{"formula": "MnCr6Hf4VO32", "sg": "Cm", "xc": "HSE06", "calculated Eg [eV]": 1.85}
{"formula": "Au(AsF6)F", "sg": "No. 14", "xc": "HSE06", "calculated Eg [eV]": 2.88}
{"formula": "K2PbVCl8 (potassium lead vanadium chloride)", "sg": "No. 10", "xc": "HSE06", "calculated Eg [eV]": 1.26}
{"formula": "CaPt3Ge2 (calcium platinum germanide)", "sg": "No. 191", "xc": "HSE06", "calculated Eg [eV]": 0.00}
{"formula": "zinc tantalate", "sg": "No. 44", "measured": "ZnTa2O6 (Pbcn): band gap 4.36 eV", "xc": "HSE06", "calculated Eg [eV]": 4.47}
{"formula": "intermetallic AlNb2Mo", "sg": "No. 225", "xc": "rMS-RPBEl", "calculated Eg [eV]": 0.00}
{"formula": "orthorhombic ZnSnN2", "sg": "Pna21", "xc": "HSE06", "calculated Eg [eV]": 1.41}
{"formula": "Zn2PtBr8 (zinc platinum bromide)", "sg": "No. 12", "xc": "r2SCAN+rVV10", "calculated Eg [eV]": 1.60}
{"formula": "Ga2SnTe (gallium tin telluride)", "sg": "No. 122", "xc": "HSE06", "calculated Eg [eV]": 0.70}
{"formula": "CsAg2MoBr8 (cesium silver molybdenum bromide)", "sg": "No. 2", "xc": "HSE06", "calculated Eg [eV]": 0.35}
{"formula": "HgIn5Br6 (mercury indium bromide)", "sg": "No. 12", "xc": "HSE06", "calculated Eg [eV]": 0.58}
{"formula": "Y6Sb3TeSe2", "sg": "No. 12", "xc": "r2SCAN+rVV10", "calculated Eg [eV]": 0.00}
{"formula": "Sc3GeTe2", "sg": "No. 15", "xc": "r²SCAN", "calculated Eg [eV]": 0.00}
{"formula": "ytterbium oxysulfide", "sg": "No. 164", "case": "at 3 GPa", "xc": "r2SCAN+rVV10", "remark": "4f levels left out", "calculated Eg [eV]": 3.53}
{"formula": "ZnAuF5 (zinc gold fluoride)", "sg": "No. 2", "xc": "r²SCAN", "calculated Eg [eV]": 2.14}
{"formula": "Cu5ScS4 (copper scandium sulfide)", "sg": "No. 71", "xc": "HSE06", "calculated Eg [eV]": 1.50}